Simulation summary

Nb2CAs MAX phase (P63/mmc, No. 194); PET-OMAD-S (machine-learned potential) (remark: without LO-TO splitting); top zone-centre optical mode 603 cm-1